DFT results

trigonal Y2InN3 (P-3m1) was studied in PBE+D3(BJ)-ATM, where its conventional cell volume (6 atoms) equals 83.19 Å³.
WSTe (F-43m) was studied in PET-OMAD-S (machine-learned potential), where its conventional cell volume (Z = 16) equals 1046 Å³.